Computed values

When Fe2Ag2Sr3O5Se2 (space group No. 139) is calculated with r2SCAN meta-GGA, the n-type DOS effective mass is 27 m_0, the effective conduction band density of states (300 K) is 3.5e+21 cm^-3, the energy difference from the first conduction band to the next with the same spin is 0.00 eV, the mh is 0.92 m_0, the mh* (DOS) is 3.5 m_0 and the effective density of states in the valence band at room temperature is 1.7e+20 cm^-3.
We ran r2SCAN+U+rVV10 on NiSO3·6H2O (space group No. 146) and found that its n-type DOS effective mass is 37 m_0, its effective conduction band density of states (300 K) is 5.7e+21 cm^-3, its energy difference from the first conduction band to the next with the same spin is 0.00 eV, its spin splitting between the conduction band edges is 0.91 eV, its mh is 19 m_0 and its mh* (DOS) is 12 m_0.